Simulation summary

At the r2SCAN+rVV10 level, Bi₂FeTe₅ [#164] shows a maximum local magnetic moment of 3.37 μ_B, a μ_0M_s of 0.00 T and a magnetic energy difference ΔE = E_other − E_FM (lowest-energy other order) of -25 meV per magnetic atom.
At the r2SCAN+rVV10 level, Ba₅Sb₂Te [#63] shows a maximum local magnetic moment of 0.05 μ_B, a μ_0M_s of 0.02 T and a magnitude of the spin polarisation of the Fermi-level density of states of 23 %.
At the r2SCAN level, Nb₄O₁₀Rb [#2] (remark: the magnetic order is undecided) shows a maximum local magnetic moment of 0.11 μ_B, a μ_0M_s of 0.04 T, a magnitude of the spin polarisation of the Fermi-level density of states of 41 % and a magnetic energy difference ΔE = E_other − E_FM (lowest-energy other order) of 3 meV per magnetic atom.
According to r2SCAN, Ba₂₄CoMo₇O₄₈ [#2] (remark: the magnetic order is undecided) has a maximum local magnetic moment of 1.77 μ_B, a μ_0M_s of 0.03 T and a magnetic energy difference ΔE = E_other − E_FM (lowest-energy other order) of 0.0 meV per magnetic atom.